compound & space group & method & result \\
\hline
ScAl$_2$Ge$_2$ & P$\bar{3}$m1, #164 & r²SCAN & elastic stiffness constant C$_{11}$ 125 GPa; elastic stiffness constant C$_{12}$ 65.9 GPa; elastic stiffness constant C$_{13}$ 54.4 GPa; elastic stiffness constant C$_{33}$ 132 GPa; elastic stiffness constant C$_{44}$ 55.2 GPa; elastic stiffness constant C$_{14}$ 13.4 GPa \\
MnV$_2$O$_6$ & C2/c, #15 & r2SCAN+U & elastic stiffness constant C$_{46}$ -3.3 GPa \\
kieserite-type MgSeO$_4$·H$_2$O & - & r²SCAN & elastic stiffness constant C$_{44}$ 26.9 GPa; elastic stiffness constant C$_{55}$ 40.0 GPa; elastic stiffness constant C$_{66}$ 23.4 GPa; elastic stiffness constant C$_{15}$ -23.7 GPa; elastic stiffness constant C$_{25}$ -8.5 GPa; elastic stiffness constant C$_{35}$ -9.6 GPa \\
Zr6AgBi & Fmmm & r²SCAN & elastic stiffness constant C$_{44}$ 61.7 GPa; elastic stiffness constant C$_{55}$ 42.1 GPa; elastic stiffness constant C$_{66}$ 54.1 GPa \\
Ag$_2$Ga$_2$Se$_3$S & C2, #5 & r²SCAN & elastic stiffness constant C$_{46}$ -1.9 GPa \\
SrPd$_2$Ga$_3$ & Cmcm, #63 & r²SCAN & elastic stiffness constant C$_{44}$ 37.6 GPa; elastic stiffness constant C$_{55}$ 8.4 GPa; elastic stiffness constant C$_{66}$ 35.1 GPa \\
Sc8CuC4 & I4/m & r²SCAN & elastic stiffness constant C$_{11}$ 120 GPa; elastic stiffness constant C$_{12}$ 70.9 GPa; elastic stiffness constant C$_{13}$ 61.2 GPa; elastic stiffness constant C$_{33}$ 201 GPa; elastic stiffness constant C$_{44}$ 42.8 GPa; elastic stiffness constant C$_{66}$ 65.4 GPa \\
Ca$_3$Pd$_4$Si$_4$ & Immm, #71 & r²SCAN & elastic stiffness constant C$_{44}$ 37.4 GPa; elastic stiffness constant C$_{55}$ 45.8 GPa; elastic stiffness constant C$_{66}$ 34.2 GPa \\
C$_6$H$_4$FeN$_3$O$_4$S & P$\bar{1}$, #2 & r2SCAN+rVV10 & elastic stiffness constant C$_{24}$ 3.3 GPa; elastic stiffness constant C$_{25}$ 0.4 GPa; elastic stiffness constant C$_{26}$ 1.1 GPa; elastic stiffness constant C$_{34}$ -1.2 GPa; elastic stiffness constant C$_{35}$ 0.0 GPa; elastic stiffness constant C$_{36}$ -0.1 GPa \\
Pb$_5$Ti$_5$O$_{14}$ & P1, #1 & r2SCAN+U & elastic stiffness constant C$_{44}$ 47.0 GPa; elastic stiffness constant C$_{55}$ 52.0 GPa; elastic stiffness constant C$_{66}$ 35.3 GPa; elastic stiffness constant C$_{14}$ 19.3 GPa; elastic stiffness constant C$_{15}$ 17.7 GPa; elastic stiffness constant C$_{16}$ -28.4 GPa \\
Ti3V3Ir2 & Pmm2 & r²SCAN & elastic stiffness constant C$_{11}$ 390 GPa; elastic stiffness constant C$_{12}$ 133 GPa; elastic stiffness constant C$_{13}$ 150 GPa; elastic stiffness constant C$_{22}$ 349 GPa; elastic stiffness constant C$_{23}$ 124 GPa; elastic stiffness constant C$_{33}$ 324 GPa \\
Ba$_2$SnGe$_2$ & Cmmm, #65 & r²SCAN & elastic stiffness constant C$_{11}$ 69.2 GPa; elastic stiffness constant C$_{12}$ 25.3 GPa; elastic stiffness constant C$_{13}$ 25.5 GPa; elastic stiffness constant C$_{22}$ 60.6 GPa; elastic stiffness constant C$_{23}$ 18.7 GPa; elastic stiffness constant C$_{33}$ 80.3 GPa \\
NbVMn$_4$ & F$\bar{4}$3m, #216 & r²SCAN & elastic stiffness constant C$_{11}$ 198 GPa; elastic stiffness constant C$_{12}$ 48.2 GPa; elastic stiffness constant C$_{44}$ 86.2 GPa \\
C$_{20}$H$_{20}$Cl$_4$I$_2$N$_4$ & P$\bar{1}$, #2 & r2SCAN+rVV10 & elastic stiffness constant C$_{11}$ 16.0 GPa; elastic stiffness constant C$_{12}$ 9.3 GPa; elastic stiffness constant C$_{13}$ 7.7 GPa; elastic stiffness constant C$_{22}$ 26.0 GPa; elastic stiffness constant C$_{23}$ 14.2 GPa; elastic stiffness constant C$_{33}$ 18.7 GPa \\
C$_{10}$H$_{14}$N$_2$O$_4$S & P$\bar{1}$, #2 & r2SCAN+rVV10 & elastic stiffness constant C$_{11}$ 12.4 GPa; elastic stiffness constant C$_{12}$ 10.7 GPa; elastic stiffness constant C$_{13}$ 7.8 GPa; elastic stiffness constant C$_{22}$ 22.1 GPa; elastic stiffness constant C$_{23}$ 8.5 GPa; elastic stiffness constant C$_{33}$ 19.3 GPa \\
LiGaSi2O6 & C2/c & r²SCAN & elastic stiffness constant C$_{44}$ 88.7 GPa; elastic stiffness constant C$_{55}$ 79.3 GPa; elastic stiffness constant C$_{66}$ 61.4 GPa; elastic stiffness constant C$_{15}$ 32.3 GPa; elastic stiffness constant C$_{25}$ 9.8 GPa; elastic stiffness constant C$_{35}$ -10.1 GPa \\
Cs$_2$SnGe$_3$O$_9$ & P6$_3$/m, #176 & r²SCAN & elastic stiffness constant C$_{11}$ 121 GPa; elastic stiffness constant C$_{12}$ 34.4 GPa; elastic stiffness constant C$_{13}$ 50.3 GPa; elastic stiffness constant C$_{33}$ 154 GPa; elastic stiffness constant C$_{44}$ 36.5 GPa \\
TiPN$_3$ & P$\bar{1}$, #2 & r²SCAN & elastic stiffness constant C$_{24}$ 31.2 GPa; elastic stiffness constant C$_{25}$ 5.1 GPa; elastic stiffness constant C$_{26}$ 37.8 GPa; elastic stiffness constant C$_{34}$ -27.7 GPa; elastic stiffness constant C$_{35}$ 2.7 GPa; elastic stiffness constant C$_{36}$ 15.7 GPa \\
Y$_4$MgAg$_2$Zn & R$\bar{3}$m, #166 & r²SCAN & elastic stiffness constant C$_{11}$ 96.4 GPa; elastic stiffness constant C$_{12}$ 48.7 GPa; elastic stiffness constant C$_{13}$ 38.3 GPa; elastic stiffness constant C$_{33}$ 107 GPa; elastic stiffness constant C$_{44}$ 21.4 GPa; elastic stiffness constant C$_{14}$ -5.7 GPa \\
Li$_2$Ga & Cmcm, #63 & r²SCAN & elastic stiffness constant C$_{44}$ 57.2 GPa; elastic stiffness constant C$_{55}$ 11.3 GPa; elastic stiffness constant C$_{66}$ 37.9 GPa \\
La$_8$Rh$_5$Au & I$\bar{4}$, #82 & r²SCAN & elastic stiffness constant C$_{11}$ 91.9 GPa; elastic stiffness constant C$_{12}$ 41.1 GPa; elastic stiffness constant C$_{13}$ 43.6 GPa; elastic stiffness constant C$_{33}$ 92.8 GPa; elastic stiffness constant C$_{44}$ 12.0 GPa; elastic stiffness constant C$_{66}$ 10.1 GPa \\
Y$_3$Zn$_4$Sn$_2$ & C2/m, #12 & r²SCAN & elastic stiffness constant C$_{44}$ 48.1 GPa; elastic stiffness constant C$_{55}$ 38.0 GPa; elastic stiffness constant C$_{66}$ 62.0 GPa; elastic stiffness constant C$_{15}$ -19.1 GPa; elastic stiffness constant C$_{25}$ 2.5 GPa; elastic stiffness constant C$_{35}$ -14.4 GPa \\
Co$_3$Cr$_4$(PO$_4$)$_6$ & P$\bar{1}$, #2 & r2SCAN+U & elastic stiffness constant C$_{44}$ 86.6 GPa; elastic stiffness constant C$_{55}$ 62.1 GPa; elastic stiffness constant C$_{66}$ 62.3 GPa; elastic stiffness constant C$_{14}$ -14.7 GPa; elastic stiffness constant C$_{15}$ -13.3 GPa; elastic stiffness constant C$_{16}$ -1.1 GPa \\
AgCuGa2Te2Se2 & C2 & r2SCAN+rVV10 and r2SCAN & elastic stiffness constant C$_{44}$ 28.1 GPa; elastic stiffness constant C$_{55}$ 14.6 GPa; elastic stiffness constant C$_{66}$ 30.4 GPa; elastic stiffness constant C$_{15}$ 0.6 GPa; elastic stiffness constant C$_{25}$ 0.8 GPa; elastic stiffness constant C$_{35}$ 0.5 GPa \\
MnSb$_2$F$_{12}$ & P$\bar{1}$, #2 & r2SCAN+U+rVV10 & elastic stiffness constant C$_{24}$ 0.6 GPa; elastic stiffness constant C$_{25}$ 0.6 GPa; elastic stiffness constant C$_{26}$ 0.9 GPa; elastic stiffness constant C$_{34}$ 1.8 GPa; elastic stiffness constant C$_{35}$ -3.0 GPa; elastic stiffness constant C$_{36}$ 2.3 GPa \\
Te$_4$O$_9$ & R$\bar{3}$, #148 & r2SCAN+rVV10 & elastic stiffness constant C$_{11}$ 148 GPa; elastic stiffness constant C$_{12}$ 61.3 GPa; elastic stiffness constant C$_{13}$ 19.8 GPa; elastic stiffness constant C$_{33}$ 54.4 GPa; elastic stiffness constant C$_{44}$ 22.6 GPa; elastic stiffness constant C$_{14}$ -4.7 GPa \\
LaPt$_2$AlSi & P4/nmm, #129 & r²SCAN & elastic stiffness constant C$_{11}$ 198 GPa; elastic stiffness constant C$_{12}$ 97.3 GPa; elastic stiffness constant C$_{13}$ 119 GPa; elastic stiffness constant C$_{33}$ 200 GPa; elastic stiffness constant C$_{44}$ 64.9 GPa; elastic stiffness constant C$_{66}$ 12.6 GPa \\
LuAuAl & P$\bar{6}$2m, #189 & r²SCAN & elastic stiffness constant C$_{11}$ 165 GPa; elastic stiffness constant C$_{12}$ 70.3 GPa; elastic stiffness constant C$_{13}$ 95.9 GPa; elastic stiffness constant C$_{33}$ 142 GPa; elastic stiffness constant C$_{44}$ 74.5 GPa \\
InS & R3m, #160 & r²SCAN & elastic stiffness constant C$_{11}$ 79.0 GPa; elastic stiffness constant C$_{12}$ 31.1 GPa; elastic stiffness constant C$_{13}$ 9.9 GPa; elastic stiffness constant C$_{33}$ 20.0 GPa; elastic stiffness constant C$_{44}$ 12.1 GPa; elastic stiffness constant C$_{14}$ 2.0 GPa \\
YMn2GeSi & I4mm & r²SCAN & elastic stiffness constant C$_{11}$ 175 GPa; elastic stiffness constant C$_{12}$ 42.1 GPa; elastic stiffness constant C$_{13}$ 54.1 GPa; elastic stiffness constant C$_{33}$ 164 GPa; elastic stiffness constant C$_{44}$ 62.2 GPa; elastic stiffness constant C$_{66}$ 54.1 GPa \\
MgCo$_2$Al & P4/mmm, #123 & r²SCAN & elastic stiffness constant C$_{11}$ 176 GPa; elastic stiffness constant C$_{12}$ 37.5 GPa; elastic stiffness constant C$_{13}$ 58.1 GPa; elastic stiffness constant C$_{33}$ 156 GPa; elastic stiffness constant C$_{44}$ 112 GPa; elastic stiffness constant C$_{66}$ 89.2 GPa \\
Ti$_2$FeRhSb$_2$ & R3m, #160 & r²SCAN & elastic stiffness constant C$_{11}$ 202 GPa; elastic stiffness constant C$_{12}$ 85.9 GPa; elastic stiffness constant C$_{13}$ 82.2 GPa; elastic stiffness constant C$_{33}$ 213 GPa; elastic stiffness constant C$_{44}$ 64.1 GPa; elastic stiffness constant C$_{14}$ -3.0 GPa \\